Within r²SCAN, V3Ga2N in P4132 is found to have a volume of the conventional unit cell (Z = 4) of 282.0 Å³ and a volume per atom of 11.75 Å³.
Within PBEsol+D3, ZnO in F-43m is found to have a volume of the conventional unit cell (Z = 4) of 93.26 Å³.
In2Ga2Sb3As in C2 was studied in PET-MAD-S 1.6 (machine-learned potential), where its volume of the conventional unit cell equals 481.6 Å³ and its number of formula units Z equals 2.
RuNO2F6 in Cmmm was studied in r²SCAN+D3(BJ) (remark: doubtful), where its volume of the conventional unit cell (20 atoms) equals 257.1 Å³.
Within GGA-PBE, α-CdSO4 in Pmn21 is found to have a volume of the conventional unit cell of 156.6 Å³, a number of atoms in the cell of 12 and a volume per atom of 13.05 Å³.
Zn4PdO6 in C2/m was studied in HSE, where its volume of the conventional unit cell equals 236.7 Å³, its number of atoms in the cell equals 22 and its volume per atom equals 10.76 Å³.
Within r²SCAN+rVV10, ThSb in Fm-3m is found to have a volume of the conventional unit cell of 256.2 Å³ and a number of formula units Z of 4.
Within r²SCAN, Fe2PtCoNi4 in P4/mmm is found to have a volume of the conventional unit cell (Z = 1) of 92.79 Å³ and a volume per atom of 11.60 Å³.
Within r²SCAN, Ti4GeSi7 in P-1 is found to have a volume of the conventional unit cell of 345.8 Å³ and a number of atoms in the cell of 24.
MnPt2Be in I4/mmm was studied in r²SCAN, where its volume of the conventional unit cell (8 atoms) equals 106.4 Å³.
cubic Ca2Si was studied in PET-OMAD-S (machine-learned potential), where its volume of the conventional unit cell (12 atoms) equals 355.7 Å³.
Within rVV10, Hf2SnSSe5 in Cm is found to have a volume of the conventional unit cell of 465.8 Å³, a number of atoms in the cell of 18 and a volume per atom of 25.88 Å³.
Zr3Se in Cmcm was studied in HISS, where its volume of the conventional unit cell equals 329.6 Å³ and its number of formula units Z equals 4.
Within SevenNet-l3i5 (machine-learned potential), Ag in Fm-3m is found to have a volume of the conventional unit cell (4 atoms) of 72.27 Å³.
Hf4GaGeC2 in P-6m2 was studied in GGA-PBEsol, where its volume of the conventional unit cell equals 126.4 Å³ and its number of atoms in the cell equals 8.
Within GGA-PBE, ZrC2 in P6/mmm is found to have a volume of the conventional unit cell (3 atoms) of 29.61 Å³ and a volume per atom of 9.870 Å³.
Within r²SCANh, LiAsO3 in Fddd is found to have a volume of the conventional unit cell of 753.6 Å³ and a number of formula units Z of 16.
Within GGA-PBEsol, Ti2CuAl in Pmmm is found to have a volume of the conventional unit cell (4 atoms) of 58.85 Å³.
Within HSE, Be2BPN4 in I-4 is found to have a volume of the conventional unit cell of 114.6 Å³ and a number of formula units Z of 2.
Within HSE06+D3, CB4Cl6O in R3m is found to have a volume of the conventional unit cell (hexagonal axes) of 829.6 Å³, a number of atoms in the cell of 36 and a volume per atom of 23.04 Å³.
LuH2I in R-3m was studied in r²SCAN+rVV10, where its volume of the conventional unit cell (hexagonal axes) equals 401.3 Å³ and its number of atoms in the cell equals 24.
Within LDA, FeB-type TiSi in Pnma is found to have a volume of the conventional unit cell of 112.9 Å³ and a number of atoms in the cell of 8.
CaS2 in I4/mcm was studied in rMS-RPBEl, where its volume of the conventional unit cell equals 263.8 Å³, its number of formula units Z equals 4 and its volume per atom equals 21.99 Å³.
Within TPSS, InBi in F-43m is found to have a volume of the conventional unit cell (8 atoms) of 315.8 Å³.
TaWO4 in Cmmm was studied in r²SCAN+U, where its volume of the conventional unit cell (12 atoms) equals 144.1 Å³ and its volume per atom equals 12.01 Å³.
Sc3HfZr2Ru6 in Immm was studied in r²SCAN+rVV10, where its volume of the conventional unit cell equals 396.2 Å³ and its number of formula units Z equals 2.
Within r²SCAN+U, NiV2O6 in C2/m is found to have a volume of the conventional unit cell of 198.7 Å³, a number of formula units Z of 2 and a volume per atom of 11.04 Å³.
Nb6Ta3Mo2Ti in Immm was studied in GGA-PBEsol, where its volume of the conventional unit cell (24 atoms) equals 408.1 Å³.
TiVGe in P4/nmm was studied in MACE-MPA-0 (machine-learned potential), where its volume of the conventional unit cell (Z = 2) equals 89.83 Å³.
CaNi2Si4 in I4/mmm was studied in r²SCAN, where its volume of the conventional unit cell (14 atoms) equals 251.3 Å³.
PtFe in R-3m was studied in GGA-PBEsol, where its volume of the conventional unit cell (hexagonal axes, Z = 3) equals 81.09 Å³ and its volume per atom equals 13.51 Å³.
Within r²SCAN, SnTe2 in Pa-3 is found to have a volume of the conventional unit cell (Z = 4) of 439.1 Å³.